Cu<sub>2</sub>Ba<sub>3</sub>Li<sub>4</sub>S<sub>6</sub> (space group I4/mmm) by DFT-r2SCAN -> magnetic moment 0.0 μB/atom
RuBa<sub>2</sub>O<sub>5</sub> (space group P4/mmm) by DFT-r2SCAN -> magnetic moment 0.0 μB/atom
Hf<sub>2</sub>Si<sub>2</sub>SeS (space group P4mm) by DFT-r2SCAN -> magnetic moment 0.0 μB/atom
Hg<sub>2</sub>PbF<sub>6</sub> (space group I4/mmm) by DFT-r2SCAN -> magnetic moment 0.0 μB/atom
Ga<sub>2</sub>Na<sub>2</sub>S<sub>3</sub> (space group C2/m) by DFT-r2SCAN -> magnetic moment 0.0 μB/atom
ThIr2Si2 (space group I4/mmm) by DFT-r2SCAN -> magnetic moment 0.0 μB/atom
CuZr<sub>2</sub> (space group I4/mcm) by DFT-r2SCAN -> magnetic moment 0.0 μB/atom
YHg2 (space group P6/mmm) by r2SCAN+rVV10 -> magnetic moment 0.1 μB/atom